| compound | space group | functional | result |
|---|---|---|---|
| ordered ScGa0.5Al0.5O3 | R3 | PBE | conventional cell volume (hexagonal axes, 60 atoms) 638.0 Å³; volume per atom 10.63 Å³ |
| BeZn4S4Se | Imm2 | PET-OMat-S (machine-learned potential) | conventional cell volume 392.2 Å³; number of formula units Z 2 |
| LiMgPtSn | F-43m | SevenNet-l3i5 (machine-learned potential) | conventional cell volume 274.5 Å³; number of atoms in the cell 16 |
| LuGaSe2 | R-3m | PBEsol | conventional cell volume (hexagonal axes) 291.7 Å³; number of atoms in the cell 12 |
| Pb5OS4 | I4/mmm | MACE-MPA-0 (machine-learned potential) | conventional cell volume 512.5 Å³; number of atoms in the cell 20; volume per atom 25.62 Å³ |
| AlGaSe5 | I-4 | SevenNet-0 (machine-learned potential) | conventional cell volume 371.6 Å³; number of atoms in the cell 14; volume per atom 26.55 Å³ |
| NiC6 | P6/mmm | PBEsol | conventional cell volume (7 atoms) 57.06 Å³ |
| full-Heusler HfNi2Sn | Fm-3m | SevenNet-0 (machine-learned potential) | conventional cell volume (16 atoms) 246.8 Å³ |
| La3Pd2Sn4 | C2/m | PET-OMat-S (machine-learned potential) | conventional cell volume 481.5 Å³; number of atoms in the cell 18; volume per atom 26.75 Å³ |
| Ti3Pd3SiP2 | P-62m | r2SCAN | conventional cell volume 129.7 Å³; number of formula units Z 1 |
| Ba3Tb2P4S16 | Pbcn | LDA | conventional cell volume (100 atoms) 2316 Å³ |
| indium orthotantalate | Cmmm | PBE | conventional cell volume 153.5 Å³; number of formula units Z 2 |
| Sr2ZnSeO6 | R-3 | r2SCAN | conventional cell volume (hexagonal axes) 348.0 Å³; number of atoms in the cell 30 |
| β-tin elemental silicon | I41/amd | PBEsol | conventional cell volume (4 atoms) 60.13 Å³; volume per atom 15.03 Å³ |
| titania | P42/nmc | PBEsol+U | conventional cell volume 58.60 Å³; number of formula units Z 2 |
| GeTi2O6 | C2 | MS2 | conventional cell volume (18 atoms) 299.4 Å³ |
| TiAg2Au | I4/mmm | EAM (force field) | conventional cell volume (8 atoms) 138.3 Å³; volume per atom 17.29 Å³ |
| CsBaTa3Ru8In2Sn5 | Pmm2 | r²SCAN+rVV10 | conventional cell volume (Z = 1) 458.4 Å³ |
| Ba2BiNbO6 | R-3 | optB88-vdW | conventional cell volume (hexagonal axes) 485.9 Å³; number of atoms in the cell 30 |
| NbVN2 | Fdd2 | PET-OMat-S (machine-learned potential) | conventional cell volume (64 atoms) 635.9 Å³ |
| Ti2Mo2Ru | I4/mmm | TPSS | conventional cell volume 151.0 Å³; number of formula units Z 2 |
| Er2BiSe | R-3m | SevenNet-0 (machine-learned potential) | conventional cell volume (hexagonal axes, Z = 3) 321.9 Å³ |
| Ti3Ir2AgGaAl2 | Amm2 | r2SCAN | conventional cell volume 277.8 Å³; number of formula units Z 2 |
| Si9O16(OH)4 | C2 | r²SCAN+rVV10 | conventional cell volume 775.5 Å³; number of formula units Z 2 |
| ZrP2O6F2 | P-3m1 | r²SCAN+D3(BJ)-ATM | conventional cell volume 151.3 Å³; number of atoms in the cell 11; volume per atom 13.75 Å³ |
| Ti4S5O | C2 | SevenNet-l3i5 (machine-learned potential) | conventional cell volume 331.4 Å³; number of atoms in the cell 20; volume per atom 16.57 Å³ |
| Nb3Mn | Cmcm | r2SCAN | conventional cell volume 268.8 Å³; number of atoms in the cell 16 |
| Mg5STe4 | Imm2 | LDA | conventional cell volume 600.3 Å³; number of formula units Z 2 |
| AgCu2PTe4 | I-42m | WC | conventional cell volume 433.8 Å³; number of atoms in the cell 16; volume per atom 27.11 Å³ |
| PdIn2 | Fm-3m | LDA | conventional cell volume 247.5 Å³; number of atoms in the cell 12; volume per atom 20.63 Å³ |
| CaTi2O4-type magnesium chromite | - | r²SCANh | conventional cell volume 259.6 Å³; number of atoms in the cell 28 |
| Zr3Mo3C2N4 | P-3m1 | PBEsol | conventional cell volume 136.3 Å³; number of formula units Z 1; volume per atom 11.36 Å³ |